According to LDA, the cadmium tin oxide CdSnO2 in No. 99 has a conventional cell volume (Z = 4) of 251.0 Å³.
At the PBEsol level, InGaO3 II shows a conventional cell volume of 115.8 Å³ and a number of formula units Z of 2.
According to r²SCAN, the scandium oxide ScO3 in No. 63 has a conventional cell volume (Z = 4) of 157.7 Å³ and a volume per atom of 9.856 Å³.
According to r²SCAN, WSeS in No. 8 has a conventional cell volume (Z = 4) of 246.5 Å³ and a volume per atom of 20.54 Å³.
At the r2SCAN+D3(BJ)-ATM level, intermetallic ZrTiZnGa in No. 119 shows a conventional cell volume (Z = 2) of 133.7 Å³.
According to PBEsol, Sr2TiNbB8 in Immm has a conventional cell volume of 259.9 Å³ and a number of atoms in the cell of 24.
According to PBEsol, intermetallic PdNi6Ag3Sn2 in No. 164 has a conventional cell volume of 164.5 Å³ and a number of atoms in the cell of 12.
At the PBEsol level, AgBC4As4 in No. 215 shows a conventional cell volume of 299.8 Å³ and a number of formula units Z of 1.
According to r2SCAN0, ErVO4 in I41/amd has a conventional cell volume (Z = 4) of 305.8 Å³.
At the r²SCAN level, the calcium lead bismuth oxide Ca2PbBi2O9 in No. 148 shows a conventional cell volume (hexagonal axes, Z = 6) of 1217 Å³ and a volume per atom of 14.49 Å³.
At the PBEsol level, the barium lanthanum zirconium oxide BaLa2ZrO6 in No. 14 shows a conventional cell volume (Z = 2) of 335.6 Å³.
At the HSE06 level, Ba3SiO5 in No. 140 shows a conventional cell volume of 599.8 Å³ and a number of formula units Z of 4.